| Compound | Space group | Theory | Optical reflectivity R at 450 nm [%] | Optical reflectivity R at 550 nm [%] | Optical reflectivity R at 633 nm [%] | Optical reflectivity R at 650 nm [%] |
|---|---|---|---|---|---|---|
| CePtSn | Pnma | DFT-r2SCAN | 42 | 48 | 49 | 49 |
| Hf$_{3}$Ni$_{2}$RhGa$_{3}$ | P$\bar{6}$2m | DFT-r2SCAN | 55 | 51 | 47 | 47 |
| La4PTe3 | I4/mmm | r2SCAN+rVV10 | 21 | 21 | 15 | 13 |
| Sr3Ag4Si4 | Immm | DFT-r2SCAN | 36 | 40 | 43 | 43 |
| Sc$_{3}$Pt$_{4}$ | R$\bar{3}$ | DFT-r2SCAN | 45 | 52 | 56 | 56 |
| Ti$_{3}$PtC | Imma | DFT-r2SCAN | 46 | 46 | 47 | 46 |
| Y$_{2}$Pd$_{9}$Sb | P4/mmm | DFT-r2SCAN | 53 | 53 | 50 | 50 |
| NbAs | I4$_{1}$md | DFT-r2SCAN | 46 | 47 | 51 | 51 |
| ThAsSe | P4/nmm | DFT-r2SCAN | 33 | 25 | 27 | 28 |
| LaAuGa | Pnma | DFT-r2SCAN | 49 | 54 | 52 | 52 |
| BaLaAu$_{2}$Sn$_{2}$ | P$\bar{3}$m1 | DFT-r2SCAN | 36 | 38 | 50 | 52 |
| Zr$_{2}$TiIr$_{2}$In$_{3}$ | Amm2 | DFT-r2SCAN | 53 | 56 | 61 | 60 |